Computed values

At the r2SCAN+rVV10 with HSE06 band edges level, P-4m2 AlGaAs2(100) [zincblende (110)] on F-43m ZnSe(110) (remark: not checked against measurements) shows a band offset VBM(AlGaAs2) − VBM(ZnSe) of 0.91 eV and a band offset CBM(AlGaAs2) − CBM(ZnSe) of 0.32 eV.
At the r2SCAN+rVV10 with HSE06 band edges level, Fm-3m MgO(100) on P21/c NdPO4(011) (remark: 4f levels left out) shows a band offset VBM(MgO) − VBM(NdPO4) of 1.29 eV and a band offset CBM(MgO) − CBM(NdPO4) of 0.47 eV.
At the r2SCAN+rVV10 with dielectric-dependent hybrid r2SCAN band edges level, the cubic ZnSe(110)/tetragonal CuGaSe2(110) heterojunction shows a band offset VBM(ZnSe) − VBM(CuGaSe2) of -1.02 eV. As measured, the interface of ZnSe with CuGaSe2 (chalcopyrite) has a valence band offset of 0.6 eV (in size, XPS).
At the r2SCAN+rVV10 with HSE06 band edges level, the rhombohedral Al4C3(0001)/cubic BaF2(111) heterojunction shows a band offset VBM(Al4C3) − VBM(BaF2) of 5.87 eV and a band offset CBM(Al4C3) − CBM(BaF2) of -0.826 eV.
According to r2SCAN+rVV10 with HSE06 band edges, the cubic GeTe(100)/hexagonal AlN(10-10) heterojunction has a band offset VBM(GeTe) − VBM(AlN) of 3.17 eV and a band offset CBM(GeTe) − CBM(AlN) of -2.20 eV.
At the r2SCAN+rVV10 with HSE06 band edges level, the orthorhombic Ba3P4(110)/rhombohedral CuGaO2(01-12) heterojunction shows a band offset VBM(Ba3P4) − VBM(CuGaO2) of 1.24 eV and a band offset CBM(Ba3P4) − CBM(CuGaO2) of -0.13 eV.
According to r2SCAN+rVV10 with HSE06 band edges, the hexagonal Sc2O2S(0001)/orthorhombic Zn2SnO4(101) [spinel (111)] heterojunction has a band offset VBM(Sc2O2S) − VBM(Zn2SnO4) of 1.39 eV and a band offset CBM(Sc2O2S) − CBM(Zn2SnO4) of 1.82 eV.
According to r2SCAN+rVV10 with HSE06 band edges, the rhombohedral GaF3(01-12)/rhombohedral CdCN2(01-12) heterojunction has a band offset VBM(GaF3) − VBM(CdCN2) of -4.90 eV and a band offset CBM(GaF3) − CBM(CdCN2) of -0.735 eV.
At the r2SCAN+rVV10 with HSE06 band edges level, P-3m1 CaZn2As2(0001) on Fm-3m HfO2(111) shows a band offset VBM(CaZn2As2) − VBM(HfO2) of 4.15 eV and a band offset CBM(CaZn2As2) − CBM(HfO2) of -0.07 eV.
According to r2SCAN+rVV10 with HSE06 band edges, Fm-3m BaO(100) on I-4 InPS4(100) has a band offset VBM(BaO) − VBM(InPS4) of 1.48 eV and a band offset CBM(BaO) − CBM(InPS4) of 1.24 eV.
According to r2SCAN+rVV10 with HSE06 band edges, the cubic Mg2Sn(111)/cubic InP(111)A heterojunction, coincidence cell 3 has a band offset VBM(Mg2Sn) − VBM(InP) of 0.942 eV and a band offset CBM(Mg2Sn) − CBM(InP) of -0.399 eV.
According to r2SCAN+rVV10 with HSE06 band edges, the tetragonal ScVO4(100)/fluorite ThO2(111) heterojunction has a band offset VBM(ScVO4) − VBM(ThO2) of -2.11 eV and a band offset CBM(ScVO4) − CBM(ThO2) of -4.00 eV.